When LiGaSSe (space group I212121) (-1% biaxial strain in the (010) plane) is calculated with DFT (PBEsol), the minimum optical phonon frequency ω_min at the Γ point (imaginary modes negative) is 83.10 cm-1.
When trigonal Hg3SSe2 (space group P3m1) (-1.6% uniaxial strain along [11-20]) is calculated with r2SCAN meta-GGA, the minimum optical phonon frequency ω_min at the Γ point (imaginary modes negative) is 15.20 cm-1.
We ran rVV10 on 1T-TiTe2 (space group P-3m1) (+1.5% shear strain between [1-100] and [11-20]) and found that its minimum optical phonon frequency ω_min at the Γ point (imaginary modes negative) is 94.85 cm-1.
When monoclinic C6H21GaN3P (space group Cc) is calculated with PET-OMAD-S+D3(BJ) (machine-learned potential), the minimum optical phonon frequency ω_min at the Γ point (imaginary modes negative) is 24.38 cm-1.